First-principles data

Within r2SCAN, Mg3 O6 Te1 [R-3] is found to have a zz component of the Mg electric-field-gradient tensor in its principal axis system of -0.98 ×10²¹ V/m², a (V_xx − V_yy)/V_zz at the Mg site of 0.70, an absolute value of eQV_zz/h at the magnesium nucleus of 4.74 MHz and a highest nuclear quadrupole resonance frequency of magnesium of 1.32 MHz.
Within mBJ, F1 La1 S1 [P4/nmm] (+1% biaxial strain in the (001) plane) is found to have a reciprocal of the direction-averaged inverse hole effective mass of 1.242 mₑ.
Within r2SCAN, the (111) Ag3 Hf1 Te4 surface [P-43m] is found to have a surface energy of 0.40 J/m^2.
Within HSE06, Co1 Fe1 Si1 W1 [F-43m] (on the lattice of NbFeCoSi) is found to have a frequency of the lowest Γ-point optical mode (negative values denote imaginary frequencies) of 172.3 cm-1.
Within r2SCAN, SrPtAgGa2 [P4/nmm] is found to have a zz component of the Sr electric-field-gradient tensor in its principal axis system of 3.04 ×10²¹ V/m², a (V_xx − V_yy)/V_zz at the Sr site of 0.00, an absolute value of eQV_zz/h at the strontium nucleus of 22.4 MHz, a highest nuclear quadrupole resonance frequency of strontium of 3.74 MHz, a zz component of the Ag electric-field-gradient tensor in its principal axis system of 4.32 ×10²¹ V/m² and a (V_xx − V_yy)/V_zz at the Ag site of 0.00.
Within r2SCAN, a-SiO2/largely crystalline HfO2 with an oxide layer holding 10.9×10¹⁴ Te cations per cm² (remark: a learned potential made the glass; this method failed its lab check) is found to have a gate threshold voltage shift of -0.941 V, an added thickness of 5.379 Å and an energy per cation with respect to the bulk crystalline oxide of -0.047 eV.
amorphous Se0.71Ge0.23In0.06 was studied in r2SCAN+rVV10 (remark: a learned potential made the glass), where its mass density ρ_m equals 4.34 g/cm3.
Ca2 P1 Sb1 Zn1 [P21/m] was studied in r2SCAN+rVV10, where its absolute value of eQV_zz/h at the antimony nucleus equals 53.5 MHz, its highest nuclear quadrupole resonance frequency of antimony equals 14.6 MHz, its zz component of the P electric-field-gradient tensor in its principal axis system equals 3.53 ×10²¹ V/m² and its (V_xx − V_yy)/V_zz at the P site equals 0.70.
Br1 Cl2 Cu2 Tl1 [P21/m] was studied in r2SCAN+rVV10, where its electron effective mass m* equals 0.62 mₑ.
Within r2SCAN, B2 Ca2 Mg1 O6 [C2/m] is found to have a single-crystal elastic constant C44 of 9.5 GPa, a single-crystal elastic constant C55 of 66.1 GPa, a single-crystal elastic constant C66 of 70.8 GPa, a single-crystal elastic constant C15 of 26.9 GPa, a single-crystal elastic constant C25 of -4.9 GPa and a single-crystal elastic constant C35 of 1.1 GPa.
Within r2SCAN+rVV10, amorphous Zn0.79Al0.21O1.1 (remark: a learned potential made the glass) is found to have a mass density ρ_m of 4.92 g/cm3.
Within r2SCAN, Zr4N3S [P63/mmc] is found to have a Zr-4d N(E_F) per eV per Zr atom of 0.51, a N-2p N(E_F) per eV per N atom of 0.087 and a S-3p N(E_F) per eV per S atom of 0.083.
Within LDA, CaFeMnP2 [I-4m2] is found to have a mean density of states in a window of roughly ±0.2 eV centred on E_F of 0.892 states/eV per atom.
A neutral vacancy on the manganese sublattice (VMn) in L10 MnAl (Mn-rich) was studied in r2SCAN, where its unrelaxed defect formation energy equals 1.63 eV and its variation of the total magnetic moment equals 3.3 μ_B.
Within r2SCAN + SOC, Ge2 Ir1 Y1 [Immm] (remark: The undoped crystal's own electrons and holes change the coefficient by 10 μV/K or more up to 10²¹ per cm³ at 300 K, up to 10²¹ at 600 K and up to 10²¹ at 900 K, and the second set's often at heavier doping and lower temperature too. Those values, of which some even have their sign reversed, hang on the overlap, and on giving electrons and holes the same relaxation time. HSE06 gives these bands no gap) is found to have a S_undoped(300 K) of -5 μV/K, a S_undoped(600 K) of -10 μV/K and a S_undoped(900 K) of -11 μV/K.
Al1 P1 S2 Se2 [P1] was studied in r2SCAN+SOC, where its cell volume per atom equals 24.9 Å3/atom.